DFT results

| Compound | Space group | Functional | Bulk modulus [GPa] |
|---|---|---|---|
| Ti2Ir2BiSb | P-4m2 | PET-OMAD-S (machine-learned potential) | 158 |
| Bi1 Hf1 Ir2 Sn1 Ta1 | P4̄m2, #115 | DFT-r2SCAN | 173 |
| Eu1 N7 Si4 Y1 | P6₃mc, #186 | DFT-r2SCAN | 185 |
| S2 Se3 Te1 Zr3 | P1, #1 | rVV10 | 33 |
| Ag1 As1 F1 La1 | P4/nmm, #129 | DFT-r2SCAN | 92 |
| dysprosium aluminum tungsten oxide (DyAlWO₆) | Pna2₁, #33 | DFT-r2SCAN | 197 |
| sodium barium silver arsenide (Na₁₅Ba₁₂AgAs₁₆) | Cm, #8 | r2SCAN+rVV10 | 36 |
| Ca2IrZn3 | P63/mmc | DFT-r2SCAN | 76 |
| TiVW6 | P4/mmm | DFT-r2SCAN | 276 |
| ordered Ba₀.₅Sr₀.₅TeO₄ | P3̄m1, #164 | DFT-r2SCAN | 47 |
| intermetallic TiMo₂ | P4/nmm, #129 | DFT-PBEsol | 202 |
| neodymium bismuth telluride (Nd₅Bi₄Te) | I4/m, #87 | r2SCAN+rVV10 | 59 |